SrZnCmRuO6 (Pc); DFT (r2SCAN); net moment 0.00 μB per formula unit
trigonal BiAlV₂O₈ (#164); DFT (r2SCAN); field gradient Vzz (Bi) -38.8 ×10²¹ V/m²; field gradient's asymmetry (Bi) 0.00; quadrupole coupling size (Bi) 396 MHz; highest NQR line (Bi) 66.1 MHz; field gradient Vzz (Al) -0.58 ×10²¹ V/m²; field gradient's asymmetry (Al) 0.00
monoclinic GeNbO₄ (#9); DFT (r2SCAN); calculated least direct gap 2.28 eV
(203̄)-oriented monoclinic Y₂S₃ surface (#12); DFT (r2SCAN); surface energy 0.5 J/m2